The (1 0 0) face of Bi2S3 (bismuth(III) sulfide) [C2/m] (terminated by S over S and Bi, from the bulk band edges) was studied in HSE06, where its surface ionization potential equals 6.12 eV.
The (0 0 1) face of Sn2S3 (tin sesquisulfide) [P21/m] (terminated by S over Sn, from the bulk band edges) was studied in HSE06, where its surface ionization potential equals 5.84 eV. As measured, Sn2S3 (Pnma) has a surface ionisation energy of 4.66 eV (single crystal, 300 K, XPS).